DFT results

Formula	Symmetry	System	Theory	Remark	Result
monoclinic AlCa<sub>3</sub>N<sub>3</sub>	P2<sub>1</sub>/c, monoclinic	N<sub>i</sub>	r2SCAN with HSE06 band edges	further charges may be stable	N<sub>unpaired</sub> (q = +3) 0.00; N<sub>unpaired</sub> (q = +1) 2; N<sub>unpaired</sub> (q = 0) 1; N<sub>unpaired</sub> (q = -1) 0.00; N<sub>unpaired</sub> (q = -3) 0.00
Mg6Se5S	C2/m	V on Mg's site, site 4i at 0.26 0 0.75	r2SCAN with HSE06 band edges	-	N<sub>unpaired</sub> (q = +2) 1; N<sub>unpaired</sub> (q = +1) 2; N<sub>unpaired</sub> (q = 0) 3